First-principles data

When As1 Ge1 Ir1 (P2$_{1}$/c) is calculated with r²SCAN, the ε$_{2}$ at 0.5 eV excluding the intraband (Drude) term is 0.23, the ε$_{2}$ at 0.75 eV excluding the intraband (Drude) term is 3.5, the ε$_{2}$ at 1 eV excluding the intraband (Drude) term is 10, the ε$_{2}$ at 1.25 eV excluding the intraband (Drude) term is 8.9, the ε$_{2}$ at 1.5 eV excluding the intraband (Drude) term is 7.8 and the ε$_{2}$ at 2 eV excluding the intraband (Drude) term is 10.